Computed values

compound, symmetry, method, calculated extent of unoccupied surface states into the band gap [eV], calculated extent of occupied surface states into the band gap [eV], calculated part of the energy gap Eg taken up by surface states [eV]
beta-Ga2O3, C2/m, a search for surface states (r2SCAN), 0.05, 0.00, 0.05
AuPO4, C2/c, a search for surface states (r2SCAN), 0.14, 0.08, 0.22